DFT results

Ag4SiO4(111) deposited on SrMg2N2(10-11) by r2SCAN+rVV10 with HSE06 band edges -> valence band offset ΔEv (positive if lower in SrMg2N2) -0.43 eV, conduction band offset ΔEc (positive if lower in SrMg2N2) -1.58 eV
zinc-blende CdTe (space group F-43m), As on Te's site next to Cl on Te's site by HSE06 hybrid DFT (remark: the host may rearrange around As_Te–Cl_Te(+2); the host may rearrange around As_Te(+1)) -> pair binding energy ((As_Te-Cl_Te)⁺² formed from As_Te⁺¹ + Cl_Te⁺¹, energy cost of separating the pair) 0.14 eV
InNY2 (space group Cmcm, #63) by r2SCAN meta-GGA -> formation energy from the elements -1.22 eV/atom
Nb4SiZn (space group P4/mcc, #124), (221) facet by r2SCAN meta-GGA -> WF 4.03 eV